| crystal | method | separation work [J/m^2] | shortest interfacial contact distance [angstrom] | interface dipole [eV] |
|---|---|---|---|---|
| R-3m KBiS2(10-11) on P-3m1 BaMg2P2(0001), fit 2 | r2SCAN+rVV10 | 0.574 | 2.50 | -0.0836 |
| CsBr (110)/CsGeI3 (11-20) interface | r2SCAN+rVV10 | 0.125 | 3.91 | 0.0195 |